DFT results

According to rev-vdW-DF2, BN (Fmm2) has a unit cell volume of 71.57 Å³ and a number of formula units Z of 4.
According to DFT (r2SCAN), O4 Rh1 Sb1 (Pnc2) has a unit cell volume of 132.0 Å³ and a number of atoms in the cell of 12.
At the HSE12 level, AlVO₄ (aluminium vanadate) (C2/m) shows a unit cell volume (24 atoms) of 251.8 Å³.
According to PET-MAD-S 1.6 (machine-learned potential), perovskite cesium cadmium fluoride has a unit cell volume (Z = 1) of 89.47 Å³.
At the DFT (r2SCAN) level, Ac1 K2 La1 O4 (P2/m) shows a unit cell volume (Z = 1) of 155.0 Å³.
At the DFT (r2SCAN) level, Al1 In4 P2 Sb3 (Imm2) shows a unit cell volume of 598.2 Å³, a number of atoms in the cell of 20 and a volume per atom of 29.91 Å³.
At the DFT-PBEsol level, As1 Co2 Cu2 Lu2 P3 (C2) shows a unit cell volume (20 atoms) of 279.4 Å³.
At the DFT (r2SCAN) level, Fe4 Hf3 V1 (P4/mmm) shows a unit cell volume (Z = 1) of 120.2 Å³.
At the DFT (r2SCAN) level, Au3Al2 (Pnma) shows a unit cell volume of 353.6 Å³ and a number of atoms in the cell of 20.
According to MACE-MPA-0 (machine-learned potential), CsCl-type PdMg has a unit cell volume (Z = 1) of 32.13 Å³.
At the HSE06+D3 level, Br2 H1 In1 (P6₃/mmc) shows a unit cell volume (8 atoms) of 171.4 Å³ and a volume per atom of 21.43 Å³.
According to r2SCAN-L, Ta2VCN2 (Ama2) has a unit cell volume (Z = 4) of 264.9 Å³.